Simulation summary

crystal; space group; functional; result
titanium tantalum silicide TiTaSi; P4/nmm; PET-OMat-S (machine-learned potential); conventional cell volume (Z = 2) 100.5 Å³
strontium silver silicide SrAgSi; I-4m2; TM; unit-cell volume (12 atoms) 293.3 Å³
CaNiMn3O8; R-3m; PBE+U; cell volume V (hexagonal axes, 39 atoms) 502.3 Å³
HgF2; Fm-3m; PW91; "cell volume V 178.8 Å³; number of atoms in the cell 12"
B1 C2 N1; Pmm2; DFT-PBEsol; "unit cell volume 23.31 Å³; number of atoms in the cell 4"
strontium aluminum tin germanide Sr3Al2SnGe; Imm2; DFT-PBEsol; "volume of the unit cell 408.6 Å³; number of atoms in the cell 14; volume per atom 29.18 Å³"
Ca2SnTe3; C2/m; PET-OMAD-S (machine-learned potential); unit cell volume (12 atoms) 376.4 Å³
ordered HgSe0.8Te0.2; I-4m2; MACE-MPA-0 (machine-learned potential); "volume of the conventional unit cell 645.4 Å³; number of atoms in the cell 20; volume per atom 32.27 Å³"
Al1 B2 N2 P1; P3m1; r2SCAN+D3(BJ); "volume of the conventional unit cell 124.0 Å³; number of atoms in the cell 12"
TiVO4; I-4m2; DFT-PBEsol; "conventional cell volume 131.4 Å³; number of atoms in the cell 12; volume per atom 10.95 Å³"
intermetallic MgSn2; P-62m; DFT-r2SCAN; "volume of the conventional unit cell 150.0 Å³; number of atoms in the cell 6"
Cd1 S2 Se1 Zn2; P3m1; N12; "volume of the conventional unit cell 107.2 Å³; number of formula units Z 1"
PtSTe; P3m1; r2SCAN+D3(BJ); cell volume (3 atoms) 62.40 Å³
barium samarium oxide BaSm2O4; Pnma; r2SCANh; "unit cell volume 461.7 Å³; number of atoms in the cell 28; volume per atom 16.49 Å³"
intermetallic Tc2FeSn3; Cmmm; DFT-r2SCAN; "volume of the conventional unit cell 238.4 Å³; number of formula units Z 2"
zinc telluride ZnTe; -; PET-MAD-S 1.6 (machine-learned potential); "conventional cell volume 228.2 Å³; number of atoms in the cell 8"